tetragonal CsLiHgS₂ (I4̄m2) was studied in DFT-PBEsol, where its bulk modulus equals 28 GPa. orthorhombic LaCuAu₃ (Cmcm) was studied in DFT-r2SCAN, where its volume equals 21.0 Å³/atom. Within PET-OMat-S (machine-learned potential), YAuAg (Cmcm) is found to have a shear modulus (Hill average) of 25.30 GPa, a Young's modulus (Hill average) of 68.85 GPa, a Poisson's ratio (Hill average) of 0.361, a longitudinal speed of sound in a polycrystal of 3.411 km/s, a transverse speed of sound in a polycrystal of 1.593 km/s and an elastic Debye temperature of 191.0 K. Within DFT-r2SCAN, B on Al's site in amorphous Zr2Al2O7 (mean over sites) (remark: the same calculation in HSE06 failed its lab check; a learned potential made the glass) is found to have a transition level above valence band (+1/0) of 0.30 eV and a transition level above valence band (0/-1) of 3.81 eV. Within DFT-r2SCAN, orthorhombic Ti₃PdO (Cmcm) is found to have a states at the Fermi level per eV per atom of its element (Ti 3d) of 0.92, a states at the Fermi level per eV per atom of its element (Pd 4d) of 0.25 and a states at the Fermi level per eV per atom of its element (O 2p) of 0.038. Hᵢ⁰ in monoclinic Ta₅TiC₅Si (Cm) (36 atoms per supercell) was studied in BLYP, where its density of states within about 0.4 eV of the Fermi level equals 0.333 states/eV per atom. Fe8Co2Si (C2/m) was studied in DFT-r2SCAN, where its elastic constant (C46) equals 8.1 GPa. Within r²SCAN with spin–orbit coupling, trigonal SrHfTeO₆ (P3̄1c) is found to have a r2SCAN gap with the coupling of 3.70 eV. triclinic C₁₀H₈N₂S (P1̄) was studied in DFT-HSE06, where its calculated least direct gap equals 4.19 eV and its calculated band gap with spin-orbit coupling equals 4.01 eV. the interface of In₀.₁₈₇₅Al₀.₈₁₂₅Sb with InAs (substrate: InAs₀.₇₅Sb₀.₂₅(001)) was studied in HSE06 with spin–orbit coupling, where its electron barrier from the first layer into the second equals -1.509 eV, its hole barrier from the first layer into the second equals 0.187 eV, its calculated first layer's gap equals 1.446 eV and its calculated second layer's gap equals 0.124 eV. Within PBEsol+DMFT, cubic Mn₈CN (Fm3̄m) is found to have a largest lasting moment of a d shell in the paramagnet of 3.904 μB and a largest instantaneous moment of a d shell of 3.990 μB. Within DFT-r2SCAN, the (101̄1) surface of rhombohedral Bi₆SeO₁₂ (R3̄) (outermost layer O, subsurface Bi, from the bulk band edges) is found to have a surface ionization energy of 5.98 eV. A randomly substituted solid solution of ZnTe₀.₄₈₉S₀.₅₁₁ (F4̄3m) was studied in DFT-HSE06, where its calculated band gap with spin-orbit coupling equals 2.07 eV, its calculated gap bowing equals 2.55 eV and its bowing with spin-orbit coupling equals 2.70 eV. Within r²SCAN+U, triclinic V₅O₉ (P1) is found to have an energy above hull of 0.0 meV/atom and a density of 4.66 g/cm³. monoclinic Sc₆BiSb₂Se₃ (C2/m) was studied in DFT-r2SCAN, where its elastic constant (C46) equals -10.0 GPa. orthorhombic SrZn (Pnma) was studied in DFT-r2SCAN, where its volume equals 31.4 Å³/atom. Within DFT-r2SCAN, Mn2O2Se (I4/mmm) (remark: metallic, and in good metals electrons carry most of the heat) is found to have a bulk over shear modulus of 2.27, a longitudinal sound speed of 5.76 km/s, a transverse sound speed of 3.04 km/s, a mean sound speed of 3.40 km/s, a Debye temperature of 425 K and a minimum lattice thermal conductivity of 1.2 W/(m K). spinel CdCr2Se4 (Fd-3m) was studied in r²SCAN shifted to the HSE06 gap, where its refractive index at long wavelengths equals 2.97, its electronic permittivity equals 8.84, its refractive index at 589 nm equals 3.79, its onset of direct absorption at 1 per μm equals 1.96 eV, its calculated onset above band gap equals 0.70 eV and its onset of direct absorption at 10 per μm equals 2.22 eV. In the lab, CdCr2Se4 (Fd-3m) shows a refractive index of 3.02 (spinel, 298 K) and an electronic permittivity of 11 (spinel, 295 K). Within r²SCAN+rVV10, monoclinic VMnSe₅ (P2₁/m) is found to have a net moment of 0.57 μB/atom. tetragonal Hf₂Rh₂Au (P4/mbm) was studied in HSE12 (remark: doubtful), where its density of states within about 0.2 eV of the Fermi level equals 0.571 states/eV per atom. Cu2MgSiS4 (I-42m) was studied in DFT-r2SCAN (remark: signs depend on the cell's orientation), where its Pockels coefficient (r41) equals 0.58 pm/V and its Pockels coefficient (r63) equals 0.05 pm/V. triclinic SrGe₂O₅ (P1̄) (600 K) was studied in DFT-r2SCAN, where its median free path (heat carriers) equals 8.7 nm, its median speed (heat carriers) equals 3.2 km/s and its median lifetime (heat carriers) equals 2.5 ps. Within r²SCAN+rVV10, monoclinic Rb₂ThPuSe₄ (P2/m) is found to have a plasma frequency of 0.82 eV, a rms Fermi velocity of 1.70 ×10⁵ m/s, a resistivity times mean free path of 142 ×10⁻¹⁶ Ω m², a lowest plasma frequency of 0.34 eV, a highest plasma frequency of 0.99 eV and a resistivity times mean free path along best axis of 93.9 ×10⁻¹⁶ Ω m². Within DFT-r2SCAN, rhombohedral SrPdBi₂O₆ (R3) is found to have a lowest optical phonon at the zone centre (negative if imaginary) of 58.99 cm⁻¹, a mean electronic relative permittivity of 6.958 and a long-wavelength refractive index (mean over directions) of 2.638. Within DFT-r2SCAN, orthorhombic TiV₁₄Mo (Cmmm) is found to have a field gradient Vzz (Ti) of -1.19 ×10²¹ V/m², a field gradient's asymmetry (Ti) of 0.58, a quadrupole coupling size (Ti) of 7.09 MHz, a highest NQR line (Ti) of 1.47 MHz, a field gradient Vzz (Mo) of -2.27 ×10²¹ V/m² and a field gradient's asymmetry (Mo) of 0.42. orthorhombic TiCoB₃ (Cmcm) was studied in r²SCAN+rVV10, where its volume equals 8.1 Å³/atom. The (101̄0) surface of hexagonal YRu₃Si₂ (P6/mmm) (outermost layer Si, subsurface 2 Ru) was studied in DFT-r2SCAN, where its work function equals 4.94 eV. Ca2Ru5B4 (Fmmm) was studied in DFT-r2SCAN, where its resistivity times mean free path along worst axis equals 42.7 ×10⁻¹⁶ Ω m². tetragonal MgAl (I4₁/a) was studied in DFT-r2SCAN, where its colour CIELAB (L*) equals 92, its colour CIELAB (a*) equals -1, its colour CIELAB (b*) equals -1 and its colour CIELAB (C*) equals 1. Within r²SCAN+rVV10 shifted to the HSE06 gap, monoclinic KCdCl₂F (P2₁/m) is found to have a refractive index at 589 nm (nearly perpendicular to the bc plane) of 1.67, a refractive index at 589 nm (at 4° from c) of 1.70 and a refractive index at 589 nm (along b) of 1.74. Within r²SCAN with spin–orbit coupling, Sn2TeSe6 (C2/m) (remark: The undoped crystal's own electrons and holes change the coefficient by 10 μV/K or more up to 10¹⁹ per cm³ at 600 K and up to 10²⁰ at 900 K, and the second set's often at heavier doping and lower temperature too. Those values, of which some even have their sign reversed, hang on the gap, and on giving electrons and holes the same relaxation time. r2SCAN usually makes a gap too narrow. HSE06 gives these bands a gap of 0.58 eV) is found to have a undoped conductivity over relaxation time (300 K) of 0.0054 ×10¹⁸ per Ω m s, a undoped conductivity over relaxation time (600 K) of 0.36 ×10¹⁸ per Ω m s and a undoped conductivity over relaxation time (900 K) of 1.8 ×10¹⁸ per Ω m s. orthorhombic BiSbS₃ (Pnma) was studied in r²SCAN+rVV10, where its rms displacement at 298 K (S, a) equals 0.138 Å, its rms displacement at 298 K (S, b) equals 0.120 Å and its rms displacement at 298 K (S, c) equals 0.133 Å.